Computed values

| crystal | space group | theory | average interband dielectric loss factor ε″ over the 800–2500 nm band |
|---|---|---|---|
| RhRuNiNb | #47 | r2SCAN | 44 |
| Hf3InC2 | P63/mmc | r2SCAN | 23 |
| RhNiTiGe | #119 | r2SCAN | 31 |